First-principles data

Task: estimate the HSE06 result for Fe substituting for Zr in orthorhombic CaO3Zr [Pnma].
Answer: emission bandwidth at room temperature for hole capture by a center of charge -2 0.73 eV